Simulation summary

| Compound | Symmetry | System | Method | Lattice thermal conductivity (LTC) along the highest-LTC direction, MLFF-based BTE, 300 K [W/m·K] | Lowest principal lattice thermal conductivity (LTC) at 300 K from a phonon BTE calculation with a machine learning potential (MLP) [W/m·K] | Lattice thermal conductivity anisotropy ratio κ_max/κ_min at 300 K (BTE, machine-learned potential) | Tr(κL)/3 of the isotope-pure crystal at 300 K from the phonon Boltzmann equation with an ML interatomic potential [W/m·K] | Mean relative phonon linewidth at 300 K (BTE, machine-learning potential) [%] | Phonon mean free path at 50% cumulative lattice thermal conductivity at 300 K (BTE, machine-learning potential) [nm] |
|---|---|---|---|---|---|---|---|---|---|
| Cu2AuNbSe4 | P-42m, no. 111 | temperature: 300 | PET-OMAD | 1.73 | 1.65 | 1.04 | 1.69 | 3.4 | 52.7 |